Computed values

1. Al4BGaP6 [Cm, #8]: DFT (PBEsol) cell volume 450.6 Å³, number of atoms in the cell 24, volume per atom 18.78 Å³
2. yttrium selenide (Y4Se3) [Cmmm, #65]: r2SCAN meta-GGA cell volume 364.1 Å³, number of atoms in the cell 14
3. sodium silver sulfide (Na5Ag3S4) [Pccm, #49]: r2SCAN meta-GGA cell volume (Z = 2) 538.3 Å³
4. rhombohedral Sb2Te3 [R-3m]: r2SCAN+rVV10 cell volume (hexagonal axes) 492.6 Å³, number of formula units Z 3
5. diniobium pentoxide (Nb2O5) [C2/m, #12]: PET-MAD-S 1.6+D3(BJ) (machine-learned potential) (remark: doubtful: it relaxed to a cell whose proportions differ from the given one's by over 8%) cell volume 235.2 Å³, number of atoms in the cell 14
6. WRh2 [Cmcm]: mBEEF cell volume 167.4 Å³, number of atoms in the cell 12, volume per atom 13.95 Å³
7. V2ReRu [Fm-3m]: r2SCAN meta-GGA cell volume (16 atoms) 217.4 Å³
8. Ca3AuAl3Ge2 [P-62m]: r2SCAN+SOC cell volume 185.3 Å³, number of atoms in the cell 9, volume per atom 20.59 Å³
9. Au2B2CLa [I4/mmm, #139]: r2SCAN+rVV10 cell volume 173.3 Å³, number of formula units Z 2
10. Pd-Au-Bi compound Pd2AuBi [Fm-3m, #225]: r2SCAN meta-GGA cell volume (16 atoms) 291.9 Å³
11. cesium lithium mercury telluride (CsLiHgTe2) [I-4m2, #119]: r2SCAN meta-GGA cell volume 343.8 Å³, number of formula units Z 2
12. AuIn3O6 [C2/m]: HSE06 hybrid DFT cell volume (20 atoms) 257.0 Å³, volume per atom 12.85 Å³